First-principles data

Compound; Symmetry; System; Functional; Remark; Result
double perovskite TiZnLa₂O₆; -; (001) surface plane, outermost layer half a layer of La₂O₂, subsurface 2 O, ZnTi, 2 O and La₂O₂, from the bulk band edges; HSE06; -; surface electron affinity (EA) 1.32 eV
amorphous ZrO2; -; Mo on Zr's site, mean over sites; HSE06; "this method missed its lab check; a learned potential made the glass"; "vertical charge transition level above the VBM, charge 0 to +1 1.83 eV; vertical defect level below E_c, charge state 0 to +1 3.38 eV; vertical charge transition level above the VBM, charge 0 to -1 4.82 eV; vertical defect level below E_c, charge state 0 to -1 0.43 eV; vertical charge transition level above the VBM, charge -1 to 0 2.51 eV; vertical defect level below E_c, charge state -1 to 0 2.70 eV"
Sn₂Cu₃Ni₆Sb; P3̄m1, #164; Pd substituting for Ni (next to 4 Cu, 1 Sb and 3 Sn), site fraction 1/24; r2SCAN; -; substitution energy -0.33 eV
ordered Rb₁.₅Li₀.₅CuCl₄; C2/m, #12; -; r2SCAN+rVV10; -; E_f -1.60 eV/atom
Au₃Sb₂Te₂; P1̄, #2; -; r2SCAN+rVV10; -; "mean Bader charge on gold atoms -0.39 e; mean Bader charge on antimony atoms 0.55 e; mean Bader charge on tellurium atoms 0.04 e"
UPdSn; P63/mmc; (11-20) surface, ending in UPdSn over UPdSn; r2SCAN; -; local moment on the uranium atoms nearest the surface 2.71 Bohr magnetons
NbScO₄; F4̄3m, #216; -; r2SCAN; -; "crystal density 1.969 g/cm³; ⟨d_NN⟩ 1.863 Å; lattice parameter along the a axis 8.798 Å; average of the 4 shortest interatomic distances from the Sc site 1.968 Å"
NaCeTeSe; R3m; -; HSE06; -; computed E_g 2.28 eV
ordered Cd₀.₅Zn₀.₅S; P3m1, #156; (0001) in-plane biaxial strain of +2%; LDA; -; electron effective mass m* 0.14 mₑ
VLi₂OF₄; Cmcm, #63; -; r2SCAN+U; the magnetic order is undecided; "maximum local magnetic moment 0.80 Bohr magnetons; net magnetization 0.13 T; lowest energy among non-FM spin configurations, referenced to FM 0.0 meV per magnetic atom"
TaScO₂; R3m, #160; lattice parameters set to ScTaN₂ values; PBEsol; -; "electronic density of states near the Fermi level (within about 0.2 eV) 0.525 states/eV per atom; Fermi-surface average of v_F 2.789 10⁵ m/s; polarization-averaged intraband plasma energy 3.711 eV; Drude ħω_p (ab-plane component) 3.746 eV; bare c-axis plasma frequency ω_p,c 3.639 eV; mean ρ_0 × λ over crystal directions 13.83 10⁻¹⁶ Ω m²"
film of trigonal Ta₂C(0001) on hexagonal SrP(101̄0); -; -; r2SCAN+rVV10; -; "shortest film–substrate distance 2.56 Å; interface dipole barrier 2.78 eV"
V3S4; C2/m; neutral S vacancy, site 4i at 0.12 0 0.45, S-rich; r2SCAN; -; ΔE_f 3.66 eV
h-ZrRuP; P-62m; -; r2SCAN; -; "V_zz(Zr) -4.12 ×10²¹ V/m²; zirconium electric field gradient (EFG) asymmetry parameter 0.59; magnitude of C_Q(Zr) 17.5 MHz; highest Zr NQR frequency 4.97 MHz; V_zz(Ru) -3.73 ×10²¹ V/m²; ruthenium electric field gradient (EFG) asymmetry parameter 0.63"
cubic BeSe(110)/cubic BN(110) heterointerface; -; -; r2SCAN+rVV10 with HSE06 band edges; -; "valence band offset E_v(BeSe) − E_v(BN) 1.56 eV; conduction band offset E_c(BeSe) − E_c(BN) -0.896 eV"
BiIn; Pnma, #62; -; r2SCAN+rVV10; -; "crystal density 8.42 g/cm³; cohesive energy (E_coh) 2.59 eV/atom; DOS(E_F) 0.114 per eV per atom"
Au₄Pd₃Hf₂; C2/m, #12; -; r2SCAN; -; "optical dielectric constant (real part, 633 nm) 8.3; imaginary dielectric function ε_2(633 nm) 19"
WCrMg₂O₆; P1, #1; -; r2SCAN+U; -; "maximum local magnetic moment 2.45 Bohr magnetons; net magnetization 0.00 T; lowest energy among non-FM spin configurations, referenced to FM -17 meV per magnetic atom"
PbHf₂KS₆; C2/c, #15; -; PBEsol; -; E_f -1.17 eV/atom
MgNiPtIn; F-43m; -; r2SCAN; -; "ħω_p (intraband, unscreened) 6.83 eV; lowest plasmon energy 13.49 eV; plasmonic quality factor −ε_1/ε_2 at 633 nm 0.03; solar absorptance α_s (opaque) 35 %; T_vis of a 10 nm film 30 %; absorptive part ε_2 of the interband dielectric function averaged from 800 to 2500 nm 10"
CaKGeBr₅; C2/c, #15; -; r2SCAN+rVV10 shifted to the HSE06 gap; -; "direct-transition absorption onset at α = 1 × 10⁴ cm⁻¹ 4.13 eV; computed absorption edge offset above E_g 0.09 eV; direct-transition absorption onset at α = 10 × 10⁴ cm⁻¹ 4.29 eV; α_direct at λ = 589 nm 0.00 per μm; ideal solar cell efficiency η (thickness L = 0.5 μm, direct absorption) 0.0 %"
Al₉Si₂O₁₉B; Cm, #8; -; r2SCAN; -; "conduction-band density-of-states effective mass 0.46 mₑ; electron effective density of states (Nc) at 300 K 7.8e+18 per cm³; energy separation between the two lowest conduction bands 1.97 eV; hole mass 10 mₑ; valence-band density-of-states effective mass 10 mₑ; valence-band effective DOS at 300 K 8.3e+20 per cm³"
cubic antiperovskite ZnNi₃N; -; -; r2SCAN; -; compression modulus 216 GPa
a-SbSe (atomic ratio Sb:Se = 60:40); -; -; r2SCAN+rVV10; a learned potential made the glass; "mass per unit volume 5.696 g/cm³; elastic modulus 26.465 GPa; mean coordination number (MCN) 2.750; average bond length 2.760 Å; energy of formation from the elements -0.065 eV/atom"